Computed values

GGA-PBE gives Rh13V4Y6 (space group #229) (remark: another spin order may be lower) a magnetic moment of 3.56 μB/formula unit.
r2SCAN+rVV10 gives Al3Y6LiSe14 (space group #143) a net moment per formula unit of 0.00 μB.
WC gives MnCoBa2O5 (space group #123) (remark: another spin order may be lower) a total magnetic moment per formula unit of 5.96 μB.
GGA-PBE predicts that Mn2Ir2SnSi (space group Pmn21) (remark: another spin order may be lower) has a net magnetic moment of 7.50 μB per formula unit.